Simulation summary

Q: What does hybrid DFT (HSE06) give for CuNi2AsO6 (R3)?
A: The theoretical bandgap is 1.34 eV.